Calculated properties

| Formula | Symmetry | System | Functional | Remark | Result | experiment |
|---|---|---|---|---|---|---|
| ScLaSi | P4/nmm, #129 | - | r²SCAN | - | log-log slope of magnetic moment versus volume 0.47; hydrostatic bulk modulus 64.7 GPa | - |
| Ga₂ZnSiAs₄ | I4̄2m, #121 | Zn vacancy | HSE06 | further charges may be stable | (2+/2-) defect level above the top of the valence band 0.13 eV; (2+/2-) defect level below the bottom of the conduction band 1.55 eV | - |
| CoLi₂N | P4/mmm, #123 | - | r²SCAN | - | calculated Eg 0.54 eV | - |
| Ba4Ta2WO12 | R3m | - | r2SCAN shifted to the HSE06 gap | - | E_onset (direct absorption, α = 1/μm) 4.62 eV; calculated blueshift of the absorption onset from the bandgap 0.27 eV; E_onset (direct absorption, α = 10/μm) 4.95 eV; linear absorption coefficient (direct transitions, 589 nm) 0.00 per μm; photovoltaic efficiency limit of a 0.5 μm film from direct optical transitions 0.0 % | - |
| Im-3m Na(111) on Pm-3m PrB6(111) | - | - | r2SCAN+rVV10 | - | interface separation energy 1.01 J m⁻²; shortest nearest-neighbour distance across the interface 2.67 Å; contact potential difference Φ(Na) − Φ(PrB₆) -1.39 eV | - |
| nickel nitride (0001)/potassium magnesium fluoride (100) interface | - | - | r2SCAN+rVV10 | this method failed a lab check: work of separation | interface separation energy 0.58 J m⁻² | - |
| CdPrCsS₃ | Cmcm, #63 | - | r2SCAN+rVV10 | 4f levels left out | calculated Eg 2.95 eV | - |
| Hg₂CuBSe₄ | I4̄, #82 | Al substituting for B, 1 in 5 | r2SCAN+D4 | - | substitution energy E_sub -2.14 eV | - |
| NbOsCsO₆ | Imma, #74 | - | r²SCAN | - | size of the spin moment per osmium atom with spin-orbit interaction included 0.78 Bohr magnetons; total spin magnetization with SOC 1.87 μB per formula unit | - |
| C₁₄H₃₂N₆ | P1̄, #2 | - | r2SCAN+rVV10 shifted to the HSE06 gap | - | static refractive index n(0) 1.64; ε∞ 2.70; index of refraction at 589 nm 1.66; birefringence Δn at long wavelengths 0.027; birefringence value (Δn) at λ = 589 nm 0.032; Abbe number Vd 52 | - |
| BaTi2O5 | Pnma | La on Ba's site | r2SCAN with HSE06 band edges | further charges may be stable | number of unpaired electrons in the +1 charge state 0.00; number of unpaired electrons in the 0 charge state 1 | - |
| HfFeRhIn | F-43m | - | HSE06 | - | calculated Eg 0.00 eV | - |
| Zn₄Hf | Imma, #74 | - | r²SCAN | - | mean Bader charge on hafnium atoms 1.38 e; mean Bader charge on zinc atoms -0.35 e | - |
| antimony selenide iodide (SbSeI) | P2₁/m, #11 | - | HSE06 | - | calculated Eg 1.45 eV | SbSeI (Pnma): optical gap = 1.66 eV (single crystal, 300 K, optical transmission) |
| TaTi₂Te₆ | C2/m, #12 | - | r2SCAN+rVV10 | - | volume per atom 27.4 Å³/atom | - |
| amorphous Zr54Ta46 oxide | - | - | r²SCAN | a learned potential made the glass | static dielectric constant 22.468 | - |
| TbDyCl3 | C2/m | - | r2SCAN+rVV10 | - | energy offset between the first and second valence bands 0.20 eV | - |
| RuIrO4 | Cmmm | - | r²SCAN | - | formation enthalpy -1.08 eV per atom | - |
| Al₉Mg₂Ca | R3̄m, #166 | - | r²SCAN | metallic, and in good metals electrons carry most of the heat | bulk-to-shear modulus ratio 2.42; longitudinal wave velocity 6.59 km s⁻¹; vt 3.40 km s⁻¹; average elastic wave velocity vm 3.81 km s⁻¹; Debye temperature 425 K; minimum lattice thermal conductivity 1.0 W/m-K | - |
| InAl3Te4 | P63mc | - | r²SCAN | - | volume per atom 33.8 Å³/atom | - |
| AlSc₃O | P6₃/mmc, #194 | - | r²SCAN | - | volume magnetization μ0M 0.16 T; spin polarisation P(EF) -19 % | - |
| MnGe₃Br₈ | R3̄m, #166 | - | r2SCAN+U+rVV10 | - | monolayer thickness between outermost atomic centers 3.25 Å; lattice strain on going from bulk to free-standing monolayer 0.0 %; basal spacing of the crystal 6.31 Å; shortest distance between atoms in adjacent layers 3.84 Å | - |
| a-In2O3–SnO2–ZnO (69.1 mol% In2O3, 14.1 mol% SnO2, 16.7 mol% ZnO) | - | - | r2SCAN+rVV10 | a learned potential made the glass | Cahill minimum lattice thermal conductivity at 300 K 0.89 W/m-K; high-temperature k_min from the Cahill model 0.99 W/m-K; longitudinal acoustic velocity 4.97 km s⁻¹; shear sound velocity 2.48 km s⁻¹ | - |
| TcFe₂I₈ | C2/m, #12 | - | r2SCAN+U+rVV10 | - | E_hull 70 meV atom⁻¹; density 4.97 g/cm³; SOC-corrected formation energy -0.250 eV per atom | - |